DFT results

When Cu₂Li₁₄S₉ (P3̄) is calculated with r²SCAN, the volume is 16 Å³ per atom. We ran r2SCAN+rVV10 shifted to the HSE06 gap on CsYTiSe4 (P21/m) and found that its computed absorption onset relative to the band gap is 0.15 eV, its energy at which direct absorption first reaches 10 per micrometre is 2.83 eV, its coefficient of direct absorption for 589 nm light is 0.00 per μm and its maximum theoretical PV efficiency for a 0.5-micrometer-thick absorber (direct absorption only) is 9.1 %. When a substitutional Mn impurity at the Mg site (Mn_Mg) in Ga₄MgO₇ (C2/c) (under the most favorable growth conditions for the defect) is calculated with r2SCAN with HSE06 band edges, the defect formation energy of the +2 charge state for E_F at the valence band edge is -3.51 eV and the defect formation energy of the +1 charge state for E_F at the valence band edge is -2.78 eV. We ran r²SCAN on KPu2O7 (Cmmm) and found that its unsigned on-site spin magnetic moment (Pu, w/ SOC) is 1.24 μ_B and its spin contribution to the total magnetic moment with SOC is 2.69 μB per formula unit.